Calculated properties

CaZn₆Ge₂ (P4/mmm) by r2SCAN → reflectance at 450 nm 67 %, reflectance at 550 nm 59 %, reflectance at 633 nm 59 %, reflectance at 650 nm 59 %
Ca₅V₃O₁₃ (P6₃/m) by r2SCAN → V-site Vzz -2.61 ×10²¹ V/m², asymmetry parameter η of the V EFG tensor 0.65, absolute value of the nuclear quadrupole coupling constant of vanadium 3.28 MHz, highest nuclear quadrupole resonance frequency of vanadium 0.672 MHz
La₁₂AgAl₃ (P4/mmm) by r2SCAN → plasma frequency 3.22 eV, vF,rms 3.09 ×10⁵ m/s, electrical resistivity times electron MFP 16.2 ×10⁻¹⁶ Ω m², ωp,min 2.86 eV, largest intraband plasma frequency 3.38 eV, electrical resistivity times electron mean free path (ρ·λ) for transport along the best axis 14.9 ×10⁻¹⁶ Ω m²
FeRuO₄ (I4₁md) by HSE06 → calculated Eg (direct) 1.48 eV
In₀.₇₅Al₀.₂₅As₀.₈₇₅Sb₀.₁₂₅/In₀.₀₆₂₅Al₀.₉₃₇₅As₀.₄₃₇₅Sb₀.₅₆₂₅ heterojunction on a (110) GaSb substrate by HSE06+SOC → CBO (In₀.₀₆₂₅Al₀.₉₃₇₅As₀.₄₃₇₅Sb₀.₅₆₂₅ relative to In₀.₇₅Al₀.₂₅As₀.₈₇₅Sb₀.₁₂₅) 0.994 eV, VBO (In₀.₇₅Al₀.₂₅As₀.₈₇₅Sb₀.₁₂₅ relative to In₀.₀₆₂₅Al₀.₉₃₇₅As₀.₄₃₇₅Sb₀.₅₆₂₅) -0.008 eV, calculated Eg(In₀.₇₅Al₀.₂₅As₀.₈₇₅Sb₀.₁₂₅) 0.471 eV, calculated Eg(In₀.₀₆₂₅Al₀.₉₃₇₅As₀.₄₃₇₅Sb₀.₅₆₂₅) 1.457 eV
Zn₂Cr₂O₇ (Cm) by r²SCAN+U → energy above the convex hull 78 meV per atom, density ρ 4.33 g/cm³
CeNi9Si2 (I41/amd), Co substituting for Ni (12-fold site), 1 in 18 by r2SCAN → substitutional energy 0.48 eV
CoZn₄ (I4/m) by r2SCAN → plasma frequency 5.14 eV, vF,rms 10.2 ×10⁵ m/s, electrical resistivity times electron MFP 21.3 ×10⁻¹⁶ Ω m², ωp,min 5.06 eV, largest intraband plasma frequency 5.28 eV, electrical resistivity times electron mean free path (ρ·λ) for transport along the best axis 20.3 ×10⁻¹⁶ Ω m²
Zr₆Co₅As₇ (P3m1) by r2SCAN → calculated E_gap 0.00 eV
MnNi2Zn (Fm-3m) by r2SCAN → electron occupation of the 3d subshell per manganese atom 5.7, occupied Mn 3d band centre relative to EF -2.87 eV, electron occupation of the 3d subshell per nickel atom 8.9, occupied Ni 3d band centre relative to EF -2.42 eV, electron occupation of the 3d subshell per zinc atom 10, occupied Zn 3d band centre relative to EF -7.41 eV
Rh₅Ga₆ (Immm) by r2SCAN → enthalpy of formation -0.68 eV atom⁻¹
AgNaIn₂Se₄ (I-42m) by evGW@r²SCAN → calculated E_gap 1.57 eV
Mn₂Pd₃Al (P4mm), NM calculation by r2SCAN → D(E) averaged from about 0.4 eV below to about 0.4 eV above EF 1.329 states/eV per atom
Mg4Ag (I4/mmm) by r2SCAN → reflectance at 450 nm 89 %, reflectance at 550 nm 87 %, reflectance at 633 nm 86 %, reflectance at 650 nm 85 %
ordered CdGe₀.₅Si₀.₅As₂ (I-4) by r²SCAN+rVV10 and r²SCAN → maximum longitudinal piezoelectric coefficient e33* 0.07 C m⁻², maximum longitudinal piezoelectric coefficient d33* 0.8 pC/N, largest shear piezoelectric modulus d 3.3 pC/N, absolute value of the hydrostatic piezoelectric charge coefficient 0.0 pC/N, maximum longitudinal piezoelectric voltage coefficient 6.0 mV m/N, max. coupling kt² 0.0 %
Hf₃VRh₂ (P4/mmm) by r2SCAN → V-site Vzz 3.84 ×10²¹ V/m², asymmetry parameter η of the V EFG tensor 0.03, absolute value of the nuclear quadrupole coupling constant of vanadium 4.83 MHz, highest nuclear quadrupole resonance frequency of vanadium 1.03 MHz, Rh-site Vzz -5.67 ×10²¹ V/m², asymmetry parameter η of the Rh EFG tensor 0.16